DFT results

Compound & Symmetry & Theory & Result \\
\hline
CoPt12Ni3 & P4/mmm & DFT (PBEsol) & volume of the conventional unit cell 223.6 Å³; number of formula units Z 1; volume per atom 13.97 Å³ \\
Ti$_{5}$Cu & Cmmm & HSE06 hybrid DFT & volume of the conventional unit cell (12 atoms) 196.6 Å³; volume per atom 16.39 Å³ \\
Cu$_{2}$InCl$_{6}$ & C2/c & r2SCAN+U+rVV10 & volume of the conventional unit cell (36 atoms) 837.0 Å³ \\
RaMo$_{2}$TeO$_{9}$ & P2$_{1}$ & r2SCAN meta-GGA & volume of the conventional unit cell (26 atoms) 377.8 Å³; volume per atom 14.53 Å³ \\
Al$_{2}$SbP & P$\bar{4}$m2 & WC & volume of the conventional unit cell 99.17 Å³; number of formula units Z 1 \\
Ni2Ge2STe3 & R3m & DFT (PBEsol) & volume of the conventional unit cell (hexagonal axes) 502.0 Å³; number of formula units Z 3; volume per atom 20.91 Å³ \\
ScF3 & Pm-3m & HSEsol & volume of the conventional unit cell 64.16 Å³; number of atoms in the cell 4 \\
Sn$_{2}$Pb$_{3}$SeTe$_{4}$ & R3m & r2SCAN+rVV10 & volume of the conventional unit cell (hexagonal axes, Z = 3) 962.7 Å³; volume per atom 32.09 Å³ \\
CuCdGaS3 & Cm & r2SCAN meta-GGA & volume of the conventional unit cell 247.9 Å³; number of formula units Z 2 \\
PdInIrO$_{6}$ & P$\bar{3}$1c & r2SCAN meta-GGA & volume of the conventional unit cell 208.1 Å³; number of atoms in the cell 18; volume per atom 11.56 Å³ \\
PdNiGeSi & Pmc21 & PET-OMat-S (machine-learned potential) & volume of the conventional unit cell (8 atoms) 114.6 Å³ \\
sodium chloride (NaCl) & P6$_{3}$/mmc & PET-OMat-S (machine-learned potential) & volume of the conventional unit cell 111.9 Å³; number of formula units Z 2 \\